{"compound": "LiIn2P2", "space_group": "R-3m, no. 166", "method": "r²SCAN+rVV10", "net moment [μB/formula unit]": 0.00}
{"compound": "Sc5N4", "space_group": "R-3m, no. 166", "method": "r²SCAN+rVV10", "net moment [μB/formula unit]": 0.00}
{"compound": "Ca2AlVO6", "space_group": "P21/c, no. 14", "method": "r²SCAN+rVV10", "net moment [μB/formula unit]": 0.00}
{"compound": "mu-Ta7Fe6", "method": "WC", "remark": "other calculations of this phase find no net moment", "net moment [μB/formula unit]": 8.25}
{"compound": "FeCu8", "space_group": "I4/mmm", "method": "DFT-r2SCAN", "remark": "other calculations of this phase find no net moment", "net moment [μB/formula unit]": 3.11}
{"compound": "rhombohedral BiFeO3", "space_group": "R3c, no. 161", "method": "BLYP", "remark": "in its own antiferromagnetic order", "net moment [μB/formula unit]": 0.00}
{"compound": "CrNi6Ag", "space_group": "P4/mmm, no. 123", "method": "DFT-r2SCAN", "net moment [μB/formula unit]": 2.30}
{"compound": "Na5LiAs2", "space_group": "Pmma, no. 51", "method": "DFT-PBE", "net moment [μB/formula unit]": 0.00}
{"compound": "VMnCoPt", "space_group": "Pmmm", "method": "BLYP", "remark": "doubtful", "net moment [μB/formula unit]": 2.62}
{"compound": "Ni10Re2O17", "space_group": "P-3, no. 147", "method": "r²SCAN+U", "net moment [μB/formula unit]": 0.00}
{"compound": "Co2AgCu", "space_group": "P4mm, no. 99", "method": "DFT-r2SCAN", "remark": "another spin order may be lower", "net moment [μB/formula unit]": 3.65}
{"compound": "AgIn4AlSe8", "space_group": "P2", "method": "r²SCAN+rVV10", "net moment [μB/formula unit]": 0.00}
{"compound": "Li3V4B10F2", "space_group": "R-3m, no. 166", "method": "DFT-r2SCAN", "net moment [μB/formula unit]": 0.00}
{"compound": "AgAlSi2O6", "space_group": "Fmm2, no. 42", "method": "DFT-r2SCAN", "net moment [μB/formula unit]": 0.00}
{"compound": "MgCuAl2", "space_group": "Cmcm", "method": "DFT-r2SCAN", "net moment [μB/formula unit]": 0.00}
{"compound": "PtNi7", "space_group": "P-6m2, no. 187", "method": "HISS", "remark": "another spin order may be lower", "net moment [μB/formula unit]": 6.52}